DFT results

* ZrIrPtCu (Pmmm): r2SCAN CIELAB lightness L* 82, a* 0.00, CIE b* -1, C* 1
* Sc3Zr3IrTe2 (P-62m, No. 189): r2SCAN CIELAB lightness L* 76, a* -2, CIE b* 10, C* 10
* BaMgZn2Ga2 (P-3m1, No. 164): r2SCAN CIELAB lightness L* 81, a* 1, CIE b* -4, C* 4
* La2Ni2Sn3 (Cmcm, No. 63): r2SCAN CIELAB lightness L* 74, a* 0.00, CIE b* 0.00, C* 0.00
* Ba3Zn2In2Sn4 (P-3m1, No. 164): r2SCAN CIELAB lightness L* 75, a* -1, CIE b* 1, C* 2
* Ag2Zn9Al (P4/mmm, No. 123): r2SCAN CIELAB lightness L* 94, a* 2, CIE b* 6, C* 7
* Ca2YAg2 (P4/mbm, No. 127): r2SCAN CIELAB lightness L* 84, a* 2, CIE b* 0.00, C* 2
* ScNi3Ge2 (P6/mmm, No. 191): r2SCAN CIELAB lightness L* 74, a* -1, CIE b* -1, C* 2